DFT results

formula; symmetry; functional; result
Ir2S3; R-3c; r2SCAN; "unit cell volume (hexagonal axes) 491.7 Å³; number of atoms in the cell 30"
Zn7Se3Te4; R3m; HISS; unit-cell volume (hexagonal axes, 42 atoms) 1091 Å³
half-Heusler titanium nickel stannide; -; r2SCAN; unit cell volume (Z = 4) 205.9 Å³
MoSi4W; #12; PBE; "cell volume 163.6 Å³; number of atoms in the cell 12; volume per atom 13.63 Å³"